Simulation summary

| formula | space group | measured | theory | remark | result |
|---|---|---|---|---|---|
| layered LiMoO2 | No. 166 | - | DFT-PBEsol | - | density of states within about 0.2 eV of the Fermi level 0.248 states/eV per atom; mean Fermi velocity 6.763 10⁵ m/s |
| rhombohedral AsCl5 | No. 160 | - | r2SCAN+D4 | - | volume 30.7 Å³/atom |
| zinc-blende AlP | - | smallest direct gap 3.62 eV | r2SCAN+D3(BJ) | - | computed smallest direct gap 4.004 eV |
| hexagonal CePtP | No. 194 | - | DFT-r2SCAN | - | density 9.91 g/cm³; energy above competing phases -113 meV/atom; cohesive energy 5.85 eV/atom; states at Fermi level 0.73 per eV per atom |
| monoclinic Al3BS6 | No. 5 | - | DFT-r2SCAN | - | formation energy -0.97 eV/atom |
| trigonal Cs3Ta3O6(BO3)2 | No. 157 | - | DFT-r2SCAN | without LO-TO splitting | highest zone-center phonon 1235 cm-1 |
| trigonal PtZn4Tl6S4 | No. 156 | - | DFT-r2SCAN | - | share of sunlight that a flat surface absorbs 35 %; transmittance of daylight through a film 200 nm thick 0.0 %; ratio of the second-greatest to the greatest of the three principal plasma energies 1; reflectance at 555 nm 44 %; plasmonic quality −ε1/ε2 at 555 nm 0.19; contrast of the reflectance between polarisations at 555 nm 2 points |
| TiNbRu2 | P4/mmm | - | DFT-r2SCAN | - | density 9.465 g/cm³; mean distance to the nearest neighbour 2.669 Å; lattice constant a 3.080 Å; lattice constant c 6.340 Å; mean distance from the Nb site to its 8 nearest neighbours 2.746 Å |